Crystal; Space group; Theory; E_above_hull [meV atom⁻¹]; Cohesion energy [eV per atom]; Fermi-level density of states [per eV per atom]; Sommerfeld constant without mass enhancement [mJ/(mol K²)]; Theoretical density [g/cc]
tetragonal TiMnRu2; P4/mmm; r2SCAN meta-GGA; 0.0; 5.62; 0.46; 4.36; 9.11
tetragonal Fe4Co5; I4/mmm; r2SCAN meta-GGA; 51; 4.84; 0.60; 12.78; 8.41